Calculated properties

Pt2RbSe3 [No. 166], holes by r2SCAN + spin-orbit coupling (remark: The undoped crystal's own electrons and holes change the coefficient by 10 μV/K or more up to 10¹⁹ per cm³ at 900 K, and the second set's often at heavier doping and lower temperature too. Those values, of which some even have their sign reversed, hang on the gap, and on giving electrons and holes the same relaxation time. r2SCAN usually makes a gap too narrow. HSE06 gives these bands a gap of 1.53 eV) => Seebeck coefficient at 600 K (doping 1e+18 per cm³) 710 μV/K, Seebeck coefficient at 600 K (doping 1e+19 per cm³) 514 μV/K, Seebeck coefficient at 600 K (doping 1e+20 per cm³) 317 μV/K, Seebeck coefficient at 600 K (doping 1e+21 per cm³) 135 μV/K
CuBa2O2F [No. 166], holes by r2SCAN + spin-orbit coupling (remark: The holes are so heavy that they may hop rather than move in bands, which the calculation assumes) => Seebeck coefficient at 600 K (doping 1e+18 per cm³) 882 μV/K, Seebeck coefficient at 600 K (doping 1e+19 per cm³) 684 μV/K, Seebeck coefficient at 600 K (doping 1e+20 per cm³) 485 μV/K, Seebeck coefficient at 600 K (doping 1e+21 per cm³) 285 μV/K
BaLiBS3 [No. 14], holes by HSE06 + spin-orbit coupling => Seebeck coefficient at 600 K (doping 1e+18 per cm³) 634 μV/K, Seebeck coefficient at 600 K (doping 1e+19 per cm³) 436 μV/K, Seebeck coefficient at 600 K (doping 1e+20 per cm³) 243 μV/K, Seebeck coefficient at 600 K (doping 1e+21 per cm³) 81 μV/K
La3BO3N2 [No. 62], holes by HSE06 + spin-orbit coupling => Seebeck coefficient at 600 K (doping 1e+18 per cm³) 649 μV/K, Seebeck coefficient at 600 K (doping 1e+19 per cm³) 451 μV/K, Seebeck coefficient at 600 K (doping 1e+20 per cm³) 259 μV/K, Seebeck coefficient at 600 K (doping 1e+21 per cm³) 95 μV/K
Ag2GaAlSe4 [I-4], holes by r2SCAN + spin-orbit coupling => Seebeck coefficient at 600 K (doping 1e+18 per cm³) 666 μV/K, Seebeck coefficient at 600 K (doping 1e+19 per cm³) 470 μV/K, Seebeck coefficient at 600 K (doping 1e+20 per cm³) 286 μV/K, Seebeck coefficient at 600 K (doping 1e+21 per cm³) 140 μV/K
barium trimolybdate (BaMo3O10) [No. 14], conduction-band electrons by r2SCAN + spin-orbit coupling => Seebeck coefficient at 600 K (doping 1e+18 per cm³) -703 μV/K, Seebeck coefficient at 600 K (doping 1e+19 per cm³) -505 μV/K, Seebeck coefficient at 600 K (doping 1e+20 per cm³) -307 μV/K, Seebeck coefficient at 600 K (doping 1e+21 per cm³) -108 μV/K
low-temperature monoclinic BaBiO3 [P21/c], holes by HSE06 + spin-orbit coupling => Seebeck coefficient at 600 K (doping 1e+18 per cm³) 558 μV/K, Seebeck coefficient at 600 K (doping 1e+19 per cm³) 492 μV/K, Seebeck coefficient at 600 K (doping 1e+20 per cm³) 295 μV/K, Seebeck coefficient at 600 K (doping 1e+21 per cm³) 103 μV/K
AlBa3Sb3 [No. 64], conduction-band electrons by r2SCAN + spin-orbit coupling (remark: The undoped crystal's own electrons and holes change the coefficient by 10 μV/K or more up to 10¹⁸ per cm³ at 600 K and up to 10¹⁹ at 900 K, and the second set's often at heavier doping and lower temperature too. Those values hang on the gap, and on giving electrons and holes the same relaxation time. r2SCAN usually makes a gap too narrow. HSE06 gives these bands a gap of 0.80 eV) => Seebeck coefficient at 600 K (doping 1e+18 per cm³) -505 μV/K, Seebeck coefficient at 600 K (doping 1e+19 per cm³) -335 μV/K, Seebeck coefficient at 600 K (doping 1e+20 per cm³) -161 μV/K
Ba2AgBi [Fm-3m], electrons by r2SCAN + spin-orbit coupling (remark: The undoped crystal's own electrons and holes change the coefficient by 10 μV/K or more up to 10¹⁸ per cm³ at 300 K, up to 10¹⁹ at 600 K and up to 10²⁰ at 900 K, and the second set's often at heavier doping and lower temperature too. Those values hang on the gap, and on giving electrons and holes the same relaxation time. r2SCAN usually makes a gap too narrow. HSE06 gives these bands a gap of 0.23 eV) => Seebeck coefficient at 600 K (doping 1e+18 per cm³) -54 μV/K, Seebeck coefficient at 600 K (doping 1e+19 per cm³) -188 μV/K, Seebeck coefficient at 600 K (doping 1e+20 per cm³) -178 μV/K, Seebeck coefficient at 600 K (doping 1e+21 per cm³) -47 μV/K
SrSnGeO5 [C2/c], electrons by r2SCAN + spin-orbit coupling => Seebeck coefficient at 600 K (doping 1e+18 per cm³) -449 μV/K, Seebeck coefficient at 600 K (doping 1e+19 per cm³) -256 μV/K, Seebeck coefficient at 600 K (doping 1e+20 per cm³) -95 μV/K
Ga3CuP2Se2 [No. 115], conduction-band electrons by HSE06 + spin-orbit coupling => Seebeck coefficient at 600 K (doping 1e+18 per cm³) -439 μV/K, Seebeck coefficient at 600 K (doping 1e+19 per cm³) -260 μV/K, Seebeck coefficient at 600 K (doping 1e+20 per cm³) -128 μV/K
sodium arsenide (Na3As) [No. 194], holes by r2SCAN + spin-orbit coupling (remark: The undoped crystal's own electrons and holes change the coefficient by 10 μV/K or more up to 10¹⁸ per cm³ at 600 K and up to 10¹⁹ at 900 K, and the second set's often at heavier doping and lower temperature too. Those values, of which some even have their sign reversed, hang on the gap, and on giving electrons and holes the same relaxation time. r2SCAN usually makes a gap too narrow. HSE06 gives these bands a gap of 0.66 eV) => Seebeck coefficient at 600 K (doping 1e+18 per cm³) 618 μV/K, Seebeck coefficient at 600 K (doping 1e+19 per cm³) 519 μV/K, Seebeck coefficient at 600 K (doping 1e+20 per cm³) 328 μV/K, Seebeck coefficient at 600 K (doping 1e+21 per cm³) 161 μV/K
Pd3Si [Pnma], holes by r2SCAN + spin-orbit coupling (remark: The undoped crystal's own electrons and holes change the coefficient by 10 μV/K or more up to 10²¹ per cm³ at 300 K, up to 10²¹ at 600 K and up to 10²¹ at 900 K, and the second set's often at heavier doping and lower temperature too. Those values, of which some even have their sign reversed, hang on the overlap, and on giving electrons and holes the same relaxation time) => Seebeck coefficient at 600 K (doping 1e+18 per cm³) -1 μV/K, Seebeck coefficient at 600 K (doping 1e+19 per cm³) -1 μV/K, Seebeck coefficient at 600 K (doping 1e+20 per cm³) 0 μV/K, Seebeck coefficient at 600 K (doping 1e+21 per cm³) 11 μV/K
gallium antimonide (GaSb), conduction-band electrons by HSE06 + spin-orbit coupling => Seebeck coefficient at 600 K (doping 1e+18 per cm³) -430 μV/K, Seebeck coefficient at 600 K (doping 1e+19 per cm³) -279 μV/K, Seebeck coefficient at 600 K (doping 1e+20 per cm³) -141 μV/K
AgPS3 [No. 12], holes by r2SCAN + spin-orbit coupling => Seebeck coefficient at 600 K (doping 1e+18 per cm³) 758 μV/K, Seebeck coefficient at 600 K (doping 1e+19 per cm³) 560 μV/K, Seebeck coefficient at 600 K (doping 1e+20 per cm³) 362 μV/K, Seebeck coefficient at 600 K (doping 1e+21 per cm³) 166 μV/K
half-Heusler ErNiSb [F-43m], holes by HSE06 hybrid DFT => Seebeck coefficient at 600 K (doping 1e+18 per cm³) 214 μV/K, Seebeck coefficient at 600 K (doping 1e+19 per cm³) 320 μV/K, Seebeck coefficient at 600 K (doping 1e+20 per cm³) 154 μV/K, Seebeck coefficient at 600 K (doping 1e+21 per cm³) 46 μV/K